Simulation summary

## Zr₂ON₂ (space group P1), C_N, 1a site at x = 0.98, y = 1.0, z = 0.74, growth conditions giving the lowest defect formation energy
r2SCAN with HSE06 band edges results
defect formation energy at the valence band maximum (q = +3): -0.35 eV
defect formation energy at the valence band maximum (q = +2): 0.77 eV
defect formation energy at the valence band maximum (q = 0): 3.15 eV
defect formation energy at the valence band maximum (q = -1): 4.21 eV

## Mg₈Ag₄Cd(1 0 0) slab (space group I4/mmm)
r2SCAN results
meta-GGA (r2SCAN) adsorption energy for *H: -0.255 eV
E_ads of CO (r2SCAN): -0.51 eV
E_ads(H) − E_ads(CO) (r²SCAN): 0.25 eV

## NaPuSn₂Te₄ (space group P2/m)
r2SCAN+rVV10 results
Pu–Te nearest-neighbor distance: 3.12 Å
Sn–Te nearest-neighbor distance: 3.15 Å
Na–Te nearest-neighbor distance: 3.19 Å

## LaRu₀.₇₅Co₀.₂₅Si (space group P4/nmm), random solid solution
r2SCAN+rVV10 results
ΔH_mix: 5.4 meV/atom
regular-solution interaction parameter: 0.086 eV per shared site
net spin moment ms: 0.00 μB/atom
D_calc: 6.86 g/cm3
(V − V_Vegard)/V_Vegard: -0.4 %

## FeHf₅Te₃ (space group Pnma)
r2SCAN results
average Bader volume of Fe: 21.6 Å³
average Bader volume of Hf: 17.3 Å³
average Bader volume of Te: 37.2 Å³

## Sr₃Cu₂O₄Cl₂ (space group I4/mmm)
r2SCAN+U results
computed Eg^dir: 1.78 eV

## Sr₂CaBiO₆ (space group R3̄)
r2SCAN results
D(EF) with spin-orbit interaction: 0.64 per eV per atom

## 2H-tin(IV) sulfide (space group P3̄m1), p-type conduction
PBEsol on HSE06 bands + SOC results
300 K effective mass for conductivity in the a direction: 4.7 mₑ
m*_cond (∥ c, 300 K): 0.63 mₑ